DFT results

Crystal  Symmetry  System  Method  Remark  Result
orthorhombic CsTmCoS3  Cmcm  absolute temperature 600 K  r2SCAN+rVV10  -  frequency below which heat is carried in 100 nm grains (50%) 58 cm-1; frequency below which heat is carried in 100 nm grains (90%) 129 cm-1
orthorhombic bismuth zinc oxyborate  Pba2  -  HSE06  -  electronic permittivity 4.07; refractive index 2.02; birefringence 0.066; reflectance below the gap 0.114; electronic polarisability 17.6 Å³ per formula unit
orthorhombic K2CdAu4S4  Ibam  -  r²SCAN  -  elastic constant (C11) 48.7 GPa; elastic constant (C12) 29.3 GPa; elastic constant (C13) 23.6 GPa; elastic constant (C22) 35.3 GPa; elastic constant (C23) 25.4 GPa; elastic constant (C33) 45.5 GPa
rhombohedral Y8Si3PTe3  R-3m  -  r2SCAN+rVV10  -  unscreened plasma energy of free electrons 2.18 eV; least unscreened plasma energy over polarisations 1.84 eV; lowest plasmon 15.01 eV; sunlight absorbed by an opaque piece 62 %; daylight through a 10 nm film 44 %; width of hyperbolic range 0.00 eV
indium phosphide  -  Cr at an interstitial site  r2SCAN+rVV10 with HSE06 band edges  further charges may be stable  emission width at 300 K (electron capture at charge +2) 0.23 eV
orthorhombic Bi2CuIrO8  Cmmm  -  r²SCAN  -  log moment slope with log volume 0.62; hydrostatic bulk modulus 143 GPa
tetragonal BaPtCl4  I-4m2  -  r2SCAN+rVV10  -  theoretical least direct gap 2.27 eV; theoretical band gap with spin-orbit coupling 2.01 eV
tetragonal VRuAg2  P4/nmm  -  r²SCAN  -  field gradient Vzz (V) 2.10 ×10²¹ V/m²; field gradient's asymmetry (V) 0.00; quadrupole coupling size (V) 2.64 MHz; highest NQR line (V) 0.567 MHz; field gradient Vzz (Ru) 4.18 ×10²¹ V/m²; field gradient's asymmetry (Ru) 0.00
orthorhombic Sr5Al2Sb6  Pnma  Sn dopant on a Sb site, 4c position, (x, y, z) = (0.5, 0.25, 0.91), growth chemical potentials minimizing the defect's E_form  r2SCAN+rVV10 with HSE06 band edges  -  formation energy with Fermi level at valence band top (charge +2) 1.40 eV; formation energy with Fermi level at valence band top (charge +1) 1.03 eV; formation energy with Fermi level at valence band top (charge 0) 0.94 eV; formation energy with Fermi level at valence band top (charge -1) 1.22 eV
orthorhombic MnVO4  Cmcm  double counting: following, bands: pbesol, kelvin: 600  PBEsol+DMFT at 600 K  -  magnetic ions' share of the states at the poorer edge of the gap by DMFT, taken as 0 if there is no gap or a wide band sets it 53 %
monoclinic InGaPb2  P2/c  -  PBEsol with the coupling to phonons  -  Sommerfeld coefficient γ 9.71 mJ/(mol K²)
Ba6Sr8Ca  R-3  -  r²SCAN  -  quadrupole coupling size (Ca) 0.269 MHz; highest NQR line (Ca) 0.058 MHz